Simulation summary

| Compound | Space group | Method | Mean Bader basin volume V_Bader of Ce [Å3] | Mean Bader basin volume V_Bader of Pa [Å3] | Mean Bader basin volume V_Bader of Si [Å3] | Mean Bader basin volume V_Bader of O [Å3] |
|---|---|---|---|---|---|---|
| tetragonal CePaSi2O8 | I-4m2 | r2SCAN | 15.6 | 15.2 | 2.9 | 14.8 |